Computed values

We ran mBEEF on In6NP4As (R3) ((0001) plane strained biaxially by +1%) (remark: doubtful: the gap is so narrow that the bands may be crossed or inverted) and found that its calculated smallest direct gap is 0.110 eV. When Sr2LaMoO6 (C2/m) is calculated with r2SCAN+U, the electron effective mass is 1.30 m_e. We ran DFT (r2SCAN) on zinc fluorogermanate (P-31c) (temperature: 300 K) and found that its cubic forces at classical thermal displacements percent of harmonic is 17, its four phonon percent of heat carrying phonons scattering is 9 and its tunnelling percent of conductivity is 8. We ran DFT (r2SCAN) on LaMgZnGe2 (I-4m2) and found that its permittivity at 633 nm (ε1) is 4.3 and its permittivity at 633 nm (ε2) is 24. When the Sn_Bi defect in LaBi3Se6 (P21/m) (2e site at (0.6, 0.25, 0.15), most favorable growth conditions for the defect) is calculated with r2SCAN+rVV10 with HSE06 band edges, the formation energy with Fermi level at valence band top (charge +1) is -0.06 eV, the formation energy with Fermi level at valence band top (charge 0) is 0.53 eV and the formation energy with Fermi level at valence band top (charge -1) is 1.17 eV. When ordered PbSe0.5Te0.5 (R-3m) ((0001) plane strained biaxially by +1.5%) is calculated with GFN1-xTB (tight binding) (remark: without LO-TO splitting), the highest zone-center phonon is 182 cm-1. When the V_Zn defect in zinc aluminum telluride (I-4) is calculated with r2SCAN+rVV10 with HSE06 band edges (remark: further charges may be stable), the emission width at 300 K (electron capture at charge -1) is 0.27 eV. When non-crystalline hafnium strontium oxide (Hf0.72Sr0.28O1.72) is calculated with r2SCAN+rVV10 (remark: a learned potential made the glass; this method failed its lab check; its conductivities tend to be low), the Allen-Feldman thermal conductivity at 300 K is 0.721 W/(m K) and the thermal diffusivity at 300 K is 0.312 mm²/s. When N on S's site in Th2S5 (Pbcn) (site 8d at 0.1 0.4 0.15) is calculated with r2SCAN with HSE06 band edges (remark: further charges may be stable), the zero phonon line (electron capture at charge 0) is 2.06 eV, the relaxation energy (electron capture at charge 0) is 0.67 eV, the mean phonon energy (electron capture at charge 0) is 42 meV, the classical barrier to nonradiative capture (electron capture at charge 0) is 0.71 eV, the emission peak if radiative (electron capture at charge 0) is 1.39 eV and the emission width at 300 K (electron capture at charge 0) is 0.48 eV. When Th4SnO6 (I4/mmm) (partner: Au(111)) is calculated with DFT (r2SCAN), the work of adhesion to Au(111) by r2SCAN is 1.49 J/m². When the Te 3d5/2 core level of ZnTe (P6422) is calculated with hybrid DFT (HSE06), the binding energy from the valence band top is 569.35 eV. We ran DFT (r2SCAN) on Ni4PdPt (Pmmm) and found that its unscreened plasma energy of free electrons is 6.26 eV, its least unscreened plasma energy over polarisations is 5.81 eV, its plasmonic quality −ε1/ε2 at 633 nm is 0.73, its sunlight absorbed by an opaque piece is 26 %, its daylight through a 10 nm film is 20 % and its width of hyperbolic range is 0.00 eV. When CsRb3Cd2Sn2 (Pm) is calculated with DFT-PBEsol, the formation energy is -0.20 eV/atom. When Rh5Ge (C2/m) ((001) plane strained biaxially by +3%) is calculated with MACE-MPA-0 (machine-learned potential), the energy relative to the unstrained cell is 30.00 meV/atom and the mean in-plane stress, positive in tension is 10.38 GPa. When n-type carriers in tin(II) tungstate (P21/c) is calculated with HSE06 with spin–orbit coupling, the Seebeck coefficient at 900 K (doping 1e+18 per cm³) is -780 μV/K, the Seebeck coefficient at 900 K (doping 1e+19 per cm³) is -581 μV/K, the Seebeck coefficient at 900 K (doping 1e+20 per cm³) is -383 μV/K and the Seebeck coefficient at 900 K (doping 1e+21 per cm³) is -190 μV/K. When non-crystalline Te-Ge-As (34 at.% Ge and 28 at.% As, balance Te) is calculated with r2SCAN+rVV10 (remark: a learned potential made the glass), the density is 5.248 g/cm³, the Young's modulus is 29.379 GPa, the mean coordination is 2.983, the mean bond length is 2.582 Å and the formation energy is 0.073 eV/atom. When Ba2PtAgZn (P21/m) is calculated with DFT (r2SCAN), the states at the Fermi level per eV per atom of its element (Ba 5d) is 0.80, the states at the Fermi level per eV per atom of its element (Pt 5d) is 0.20, the states at the Fermi level per eV per atom of its element (Ag 4d) is 0.035 and the states at the Fermi level per eV per atom of its element (Zn 3d) is 0.006. When HfPd2Ag (P4/mmm) is calculated with DFT-PBEsol, the lowest optical phonon at the zone centre (negative if imaginary) is 54.59 cm⁻¹. When trisilver phosphate (Pmn21) is calculated with DFT (r2SCAN), the static dielectric constant is 10.5. We ran MACE-MPA-0 (machine-learned potential) on ZrNb3Si2 (Fmm2) and found that its formation energy is -0.65 eV/atom. We ran DFT (r2SCAN) on YMn3Ge2 (C2/m) and found that its nearest neighbours (Ge–Ge) is 2.48 Å, its nearest neighbours (Mn–Ge) is 2.48 Å, its nearest neighbours (Mn–Mn) is 2.56 Å and its nearest neighbours (Y–Ge) is 2.95 Å. We ran r2SCAN, from the optical spectrum on LiCaPd (Pnma) and found that its plasma energy of the free electrons is 3.64 eV. When Y3Mg3IrCuAg (P-6) is calculated with DFT (r2SCAN), the states at the Fermi level is 0.90 per eV per atom. We ran MACE-MPA-0 (machine-learned potential) on Ta4Pt (Fmmm) and found that its volume is 17.6 Å³/atom.